Computed values

SiO2 [P21/c], +1.5% biaxial strain in the (100) plane by MACE-MPA-0 (machine-learned potential) -> E_strain 1.412 meV/atom, half-trace of the in-plane stress tensor (compression negative) 0.953 GPa
NaTl-type LiAl by r²SCAN -> Re(ε) at 633 nm 10, Im(ε) at 633 nm 46
Ti3Ni [Pm-3n] by r²SCAN -> interband part of Im ε(ω) at a photon energy of 3 eV 14, interband part of Im ε(ω) at a photon energy of 5 eV 9.9
SrGaH5 [Pnma], (001) facet, Sr-terminated, with 2 H beneath by r²SCAN -> scalar surface stress ½ Tr f (positive if tensile) -0.2 N/m
MnCu3 [Pm-3m] by r²SCAN -> root-mean-square displacement of Mn along one axis at 298 K 0.080 angstrom, root-mean-square displacement of Cu along one axis at 298 K 0.087 angstrom
K2S2O6 [P321] by r²SCAN -> theoretical density 2.28 g/cm3, formation energy with respect to competing phases 27 meV/atom, cohesive energy 4.24 eV per atom [measured: density = 2.278 g/cm³ (hexagonal)]
C7H15NO10Zn [P-1] by r²SCAN+rVV10 -> hole mass mh at 4 degrees from [110] 7.5 m0, hole eff. mass (13° from ab-plane normal) 23 m0
BaAg2GeSe2S2 [C2] by r²SCAN+rVV10 -> Ag-site Vzz -12.7 ×10²¹ V/m², (Vxx − Vyy)/Vzz at the Ag site 0.63, Ba-site Vzz -3.52 ×10²¹ V/m², (Vxx − Vyy)/Vzz at the Ba site 0.22, unsigned quadrupole coupling constant (QCC) of Ba 20.1 MHz, highest zero-field quadrupole resonance frequency of the Ba nuclei 10.1 MHz
Ti4Cu3Zn2 [C2/m] by r²SCAN -> net magnetic moment μ 0.00 μB per atom
FePdAu2 [P4/mmm] by r²SCAN -> DOS at the Fermi level 0.45 per eV per atom
Cs2Co2Mo3O12 [P212121] by r²SCAN+U -> E_form -1.95 eV per atom
HP-clinoenstatite MgSiO3, Al substitutional on Si (Al_{Si}) by r²SCAN with HSE06 band edges -> unpaired electron number in the q = 0 state 1, unpaired electron number in the q = -1 state 0.00
IrGa [C2/m] by r²SCAN -> Fermi-level density of states g(EF) in the presence of SOC 0.62 per eV per atom
sinoite (Si2ON2), vanadium substitutional on Si, Δμ at the growth limit of lowest defect ΔHf by r²SCAN with HSE06 band edges -> defect formation energy at the valence band maximum (q = +1) -0.10 eV, defect formation energy at the valence band maximum (q = 0) 1.97 eV, defect formation energy at the valence band maximum (q = -1) 5.60 eV, defect formation energy at the valence band maximum (q = -2) 12.03 eV, defect formation energy at the valence band maximum (q = -3) 19.11 eV
HgCdTeSe [R3m], Li on Cd's site, in the growth that favours it most by r²SCAN+rVV10 with HSE06 band edges -> midgap formation energy 0.17 eV
MgPd6Zn5 [Cmmm] by r²SCAN -> mean atoms-in-molecules (AIM) basin volume for Mg 5.2 Å^3, mean atoms-in-molecules (AIM) basin volume for Pd 17.8 Å^3, mean atoms-in-molecules (AIM) basin volume for Zn 11.6 Å^3